Calculated properties

We ran DFT-r2SCAN on the (102) surface of tetragonal Ru2Si3 (space group P-4c2) (remark: may be polar) and found that its surface energy is 1.83 J m⁻².
We ran DFT-r2SCAN on the (110) surface of CdBaOS (space group I-4m2, tetragonal) and found that its surface energy is 0.60 J m⁻².
When the (13-41) surface of CaOs3PtSb12 (space group R-3) is calculated with DFT-r2SCAN (remark: may be polar), the surface energy is 1.09 J m⁻².
When the (110) surface of SnCa15Ge16O48 (space group Cm, monoclinic) is calculated with DFT-r2SCAN, the surface energy is 1.15 J m⁻².
When the (110) surface of Zn2BaO3 (space group Cmc2_1, orthorhombic) is calculated with DFT-r2SCAN, the surface energy is 0.74 J m⁻².
When the (010) surface of K (space group P6_3/mmc, hexagonal) is calculated with DFT-r2SCAN, the surface energy is 0.12 J m⁻². When K (Im-3m) is measured, the mean surface energy is 0.12 J/m².
We ran DFT-r2SCAN on the (100) surface of GaNa3I4 (space group I4/mmm, tetragonal) (16.0 Å thick film) and found that its surface energy is 0.12 J m⁻².
We ran r²SCAN+rVV10 on the (100) surface of alpha-La2S3 (terminated by S over S and LaS) and found that its surface energy is 0.66 J m⁻².
When the (30-1) surface of Ba2Sr3O9 (space group C2, monoclinic) is calculated with DFT-r2SCAN, the surface energy is 0.57 J m⁻².
When the (001) surface of V2Sr2O7 (space group P-1, triclinic) (terminated by O over O and SrO) is calculated with DFT-r2SCAN, the surface energy is 0.58 J m⁻².
When the (110) surface of RhNb (space group P2/m, monoclinic) is calculated with DFT-r2SCAN, the surface energy is 2.38 J m⁻².
We ran DFT-r2SCAN on the (102) surface of NiCoTi2 (space group P4/mmm, tetragonal) and found that its surface energy is 2.00 J m⁻².
We ran DFT-r2SCAN on the (132) surface of Al5O3N3 (space group Pmm2, orthorhombic) and found that its surface energy is 2.24 J m⁻².
We ran DFT-r2SCAN on the (100) surface of PtZrGe (space group Pnma, orthorhombic) (terminated by Zr over Pt) and found that its surface energy is 2.12 J m⁻².
When the (10-10) surface of PtScMg (space group P-62m, hexagonal) (6.1 Å thick film) is calculated with HSE03 (remark: doubtful: it includes the strain energy of another functional's geometry), the surface energy is 1.32 J m⁻².
We ran DFT-r2SCAN on the (103) surface of Co4Y3B4N3 (space group I4/mmm, tetragonal) (terminated by a half layer of Y over Y and Co) and found that its surface energy is 2.76 J m⁻².